DFT results

SnPbBa2Se3S in Pm was studied in optPBE-vdW, where its unit-cell volume equals 261.2 Å³, its number of atoms in the cell equals 8 and its volume per atom equals 32.65 Å³.
Within DFT (r2SCAN), CuSrB3As in I4/mmm is found to have a unit-cell volume of 327.6 Å³ and a number of atoms in the cell of 24.
Hf2S2SeTe in P3m1 was studied in DFT (LDA), where its unit-cell volume (6 atoms) equals 136.9 Å³.
Within DFT (r2SCAN), K2S3O6 in Pnma is found to have a unit-cell volume of 769.6 Å³, a number of formula units Z of 4 and a volume per atom of 17.49 Å³.
Within DFT (PBEsol), GaBSb2 in P3m1 is found to have a unit-cell volume of 91.11 Å³ and a number of atoms in the cell of 4.
Within PET-OMat-S (machine-learned potential), Hf2WNbO8 in Cm (remark: doubtful: it relaxed to a cell whose proportions differ from the given one's by over 8%) is found to have a unit-cell volume of 335.7 Å³, a number of atoms in the cell of 24 and a volume per atom of 13.99 Å³.
NaInSe2 in R-3m was studied in DFT (PBEsol), where its unit-cell volume (hexagonal axes) equals 285.4 Å³ and its number of formula units Z equals 3.
InAlS2 in Pnma was studied in DFT (r2SCAN), where its unit-cell volume equals 395.8 Å³, its number of atoms in the cell equals 16 and its volume per atom equals 24.73 Å³.
Bi2Te3 in R-3m was studied in optB88-vdW, where its unit-cell volume (hexagonal axes) equals 533.5 Å³ and its number of atoms in the cell equals 15.
Within DFT (PBEsol), MoW2Ti2Ta in Amm2 is found to have a unit-cell volume of 191.7 Å³, a number of formula units Z of 2 and a volume per atom of 15.98 Å³.
Within hybrid DFT (HSE06), CoK2O3 in Cmcm is found to have a unit-cell volume (Z = 4) of 437.8 Å³ and a volume per atom of 18.24 Å³.
rock-salt ThN was studied in r²SCAN+rVV10, where its unit-cell volume equals 137.0 Å³ and its number of formula units Z equals 4.
K3CsAs2O5 in Cm was studied in DFT (r2SCAN), where its unit-cell volume equals 454.3 Å³ and its number of formula units Z equals 2.
Within DFT (r2SCAN), WLaBO6 in P21 is found to have a unit-cell volume (Z = 2) of 230.8 Å³.
Within r²SCAN+U, AlNi2Li3O6 in C2/m is found to have a unit-cell volume of 198.0 Å³ and a number of atoms in the cell of 24.
Within PET-OMat-S (machine-learned potential), CePt4In in F-43m is found to have a unit-cell volume (24 atoms) of 452.0 Å³.
Within MACE-MPA-0 (machine-learned potential), CrMo2Nb3C2N4 in Cm is found to have a unit-cell volume (24 atoms) of 251.8 Å³.
ZnTe in F-43m was studied in CHGNet 0.3.0 (machine-learned potential), where its unit-cell volume equals 237.4 Å³ and its number of atoms in the cell equals 8.
Within DFT (r2SCAN), AlGa2Sc in P4/mmm is found to have a unit-cell volume of 67.12 Å³, a number of formula units Z of 1 and a volume per atom of 16.78 Å³.
HgCd2Te3 in P3m1 was studied in DFT (LDA), where its unit-cell volume (Z = 1) equals 202.0 Å³ and its volume per atom equals 33.67 Å³.
Within DFT (LDA), MgAgAs-type PtLuSb is found to have a unit-cell volume (12 atoms) of 260.8 Å³.
Within MACE-MPA-0 (machine-learned potential), GaInPAs in P3m1 is found to have a unit-cell volume of 303.2 Å³ and a number of atoms in the cell of 12.
Within DFT (PBE), Co3Y5C8Cl2 in P1 is found to have a unit-cell volume (18 atoms) of 279.0 Å³ and a volume per atom of 15.50 Å³.
TiZnF6 in P-31c was studied in SevenNet-0 (machine-learned potential), where its unit-cell volume (16 atoms) equals 214.7 Å³.
B2 RuNb in Pm-3m was studied in optB86b-vdW, where its unit-cell volume equals 31.65 Å³ and its number of formula units Z equals 1.
Within PET-OMat-S (machine-learned potential), Al2C in P-3m1 is found to have a unit-cell volume (Z = 2) of 92.16 Å³.
Within DFT (r2SCAN), Rb3OF in C2/c is found to have a unit-cell volume (40 atoms) of 1180 Å³.
CrWV2Ta2 in P4mm was studied in r²SCAN+rVV10, where its unit-cell volume (6 atoms) equals 89.12 Å³.
HfMo2O in Cmmm was studied in AM05, where its unit-cell volume (8 atoms) equals 112.9 Å³.
PdCo6Sc12 in Im-3 was studied in DFT (r2SCAN), where its unit-cell volume (Z = 2) equals 706.0 Å³ and its volume per atom equals 18.58 Å³.
Within MACE-MPA-0 (machine-learned potential), LiNa3H12Si8O24 in P1 is found to have a unit-cell volume of 534.7 Å³ and a number of formula units Z of 1.
BaAuGe in P-6m2 was studied in DFT (r2SCAN), where its unit-cell volume (3 atoms) equals 84.79 Å³ and its volume per atom equals 28.26 Å³.